{"formula": "TiSi2O6", "sg": "C2, No. 5", "xc": "evGW0@PBEsol", "computed band gap [eV]": 8.0}
{"formula": "Ag2BiScS4", "sg": "P2/m", "xc": "r2SCAN", "electron DOS mass mde [m0]": 0.43, "electron effective density of states (Nc) at room temperature [per cm³]": 7.2e+18, "energy separation between the two lowest conduction bands [eV]": 0.17, "effective hole mass [m0]": 0.27, "m*_DOS,h [m0]": 0.38, "effective density of states for holes at room temperature [per cm³]": 5.8e+18}
{"formula": "CsCuCo2Cl6", "sg": "C2/c, No. 15", "xc": "r2SCAN+U+rVV10", "mean atomic volume [Å³/atom]": 25}
{"formula": "Hf2VMn3", "sg": "R-3m, No. 166", "xc": "r2SCAN", "magnitude of the Hf spin magnetic moment with spin-orbit coupling [μ_B]": 0.60, "magnitude of the V spin magnetic moment with spin-orbit coupling [μ_B]": 1.82, "magnitude of the Mn spin magnetic moment with spin-orbit coupling [μ_B]": 2.71, "total spin moment (SOC included) [μB per formula unit]": 3.79}
{"formula": "KSn2(PO4)3", "sg": "R-3c", "xc": "r2SCAN", "computed direct band gap [eV]": 4.16, "computed E_gap with SO coupling [eV]": 4.17}
{"formula": "Mg2HfIr2Ag (001)", "sg": "P4/mmm, No. 123", "xc": "r2SCAN", "surface energy γ [J/m^2]": 1.0}
{"formula": "ScPd2Sn2", "sg": "Pmmn, No. 59", "xc": "RPBE", "remark": "−0.97 eV and −1.24 eV on other faces", "*OH adsorption energy ΔE from RPBE [eV]": -1.25}
{"formula": "C10H14N3NaO5S", "sg": "P-1, No. 2", "xc": "r2SCAN+rVV10", "Pugh's ductility index (B/G)": 2.11, "longitudinal wave velocity [km/s]": 4.63, "sound velocity vT (shear mode) [km/s]": 2.49, "average sound speed v_avg [km/s]": 2.78, "Debye temp. [K]": 395, "amorphous limit of the lattice thermal conductivity [W m⁻¹ K⁻¹]": 1.2}
{"formula": "NaAlGe", "sg": "P4/nmm", "case": "(101) surface, ending in Na over Al", "xc": "r2SCAN", "surface relaxation Δz of the outer Na atoms (relative to the slab center, outward positive) [angstrom]": -0.18}
{"formula": "KCo2F6", "sg": "C2/m, No. 12", "xc": "r2SCAN+U", "E_above_hull [meV atom⁻¹]": 49, "ρ_calc [g/cm3]": 3.28}
{"formula": "CdAl4O7", "sg": "C2/c", "xc": "r2SCAN", "C46 [GPa]": 11.6}
{"formula": "LiV4OF11", "sg": "P1, No. 1", "xc": "r2SCAN+U", "shortest V–O bond length [angstrom]": 1.80, "shortest V–F bond length [angstrom]": 1.88, "shortest Li–F bond length [angstrom]": 1.98}
{"formula": "V3Sn(100) (Pm-3n) with a MoB(001) (I4_1/amd) overlayer", "xc": "r2SCAN+rVV10", "ideal work of separation [J/m^2]": 4.05, "minimum interfacial distance [angstrom]": 2.18, "CPD [eV]": 0.97}
{"formula": "Hf2IrSi2 (100)", "sg": "Immm, No. 71", "case": "5.6 Å film", "xc": "HSE06", "computed band gap [eV]": 0.0}
{"formula": "Ca2C3", "sg": "Pnnm", "xc": "LDA", "directional harmonic mean hole mass ⟨1/mh*⟩⁻¹ [m0]": 1.444}
{"formula": "ZrCoRhZn", "sg": "F-43m, No. 216", "xc": "r2SCAN", "average partial charge on zirconium by Bader partitioning [e]": 1.58, "average partial charge on cobalt by Bader partitioning [e]": -0.46, "average partial charge on rhodium by Bader partitioning [e]": -1.21, "average partial charge on zinc by Bader partitioning [e]": 0.09}
{"formula": "post-perovskite CaSnO3", "xc": "r2SCAN shifted to the HSE06 gap", "static refractive index n(0)": 1.92, "optical dielectric constant": 3.69, "index of refraction n for 589 nm light": 1.95, "birefringence Δn at long wavelengths": 0.067, "birefringence at a wavelength of 589 nm": 0.069, "Abbe value": 39}
{"formula": "W2CoPd2Si4", "sg": "P3m1, No. 156", "xc": "HSE06", "E_form [eV/atom]": 0.2}
{"formula": "InVF3", "sg": "C2/m, No. 12", "xc": "r2SCAN+U+rVV10", "mean atomic volume [Å³/atom]": 17}
{"formula": "Pd3Sb2Se2", "sg": "C2/m", "xc": "r2SCAN", "orbital-resolved DOS at EF for Pd 4d (eV⁻¹ per Pd atom)": 0.18, "orbital-resolved DOS at EF for Sb 5s (eV⁻¹ per Sb atom)": 0.035, "orbital-resolved DOS at EF for Sb 5p (eV⁻¹ per Sb atom)": 0.36, "orbital-resolved DOS at EF for Se 4p (eV⁻¹ per Se atom)": 0.25}
{"formula": "GaCrF6", "sg": "R-3, No. 148", "case": "at 600 K", "xc": "r2SCAN+U", "100 × F_cubic/F_harmonic at classical thermal displacements": 25, "percentage contribution of four-phonon processes to the scattering of heat-carrying phonons": 13, "coherences' conductivity κC as a percentage of total lattice thermal conductivity": 9}
{"formula": "TiNb2V2B6", "sg": "Cmmm, No. 65", "xc": "r2SCAN", "optical dielectric constant (real part, 633 nm)": 1.4, "imaginary part of the dielectric function at 633 nm": 19}
{"formula": "BiScSb2S6", "sg": "R3m, No. 160", "xc": "LDA", "directional harmonic mean hole mass ⟨1/mh*⟩⁻¹ [m0]": 0.280}
{"formula": "Y6Pd2LiZn3", "sg": "I4mm, No. 107", "case": "on the lattice of Y6Pd2LiAg3", "xc": "PBEsol", "min. optical phonon freq. at Γ (imag. as negative) [cm⁻¹]": 45.42}